Simulation summary

When the (100) surface of SrAg2SiSe2S2 (space group C2) (ending in Ag over SeS) is calculated with r2SCAN, the azimuthally averaged tensile surface stress is 1.4 N/m. We ran HSE06 on a magnesium-for-hafnium substitution paired with a gallium-for-hafnium substitution (MgHf–GaHf) in HfZrO4 (space group #7) (alloy with ordered site occupancy) (remark: some electrons of Ga_Hf–Mg_Hf(-5) may be the host's own; Ga_Hf–Mg_Hf(-5) may not be converged; the host may rearrange around Ga_Hf–Mg_Hf(-5); some electrons of Ga_Hf(-3) may be the host's own; the host may rearrange around Ga_Hf(-3)) and found that its binding energy of the complex for Fermi level at the conduction band minimum (> 0 is attractive) is -0.62 eV. When Li3YSc2Te6 (space group #12) is calculated with r2SCAN+rVV10, the electron DOS effective mass is 1.3 m_0, the 300 K effective density of conduction-band states N_C is 3.8e+19 per cm³, the E_CB2 − E_CB1 is 0.23 eV, the hole eff. mass is 0.45 m_0, the effective hole mass for density of states calculations is 1.1 m_0 and the effective DOS N_v (T = 300 K) is 2.7e+19 per cm³. We ran r2SCAN+rVV10 on La8Sb3AsTe4 (space group #166) and found that its enthalpy of formation is -1.8 eV/atom.